LiZnInF6 in P321 by r2SCAN → volume of the conventional unit cell 316.7 Å³, number of atoms in the cell 27
Au2In2Sb in P-3m1 by BEEF-vdW → unit cell volume 130.3 Å³, number of formula units Z 1